crystal  space group  case  method  calculated bandgap energy [eV]
Ba3NbSn2O9  P-3m1, no. 164  -  optB86b-vdW  0.00
MnAl2O4 spinel  Fd-3m, no. 227  -  GW (G₀W₀@r²SCAN)  5.28
ScZn11Al  C2/m  -  r²SCAN  0.00
Ti8ON  P4/mmm  -  r²SCAN  0.00
RbPbTiCl6  P1, no. 1  -  HSE06  2.69
Hf4MgC2As  P-6m2, no. 187  -  r²SCAN  0.00
LiAgMgBr4  Imma, no. 74  -  HSE06  4.13
PtTeCl2  P-1, no. 2  -  HSE06  1.83
La2Au3In5  Cmc2_1, no. 36  -  r²SCAN  0.00
Co6Si2B  P-62m, no. 189  -  r²SCAN  0.00
Ca2ZrPt3Ge4  P-4m2  -  r²SCAN  0.00
HgTcF6  C2/m, no. 12  [001], [010] shear strain component = +2.25%  LDA  0.00